Q: What does r²SCAN+rVV10 give for Ba2CuO3 (#71)?
A: The volume is 16.8 Å³/atom.

Q: What does HSE06 give for MgTi3Ir2NiIn2 (#38)?
A: The volume is 16.1 Å³/atom.

Q: What does PBEsol give for Ba2LuFeO6 (#225) (remark: not the ground state)?
A: The volume is 13.1 Å³/atom.

Task: estimate the PBEsol result for Mg2Cd3ZnS6 (#10).
Answer: volume 18.6 Å³/atom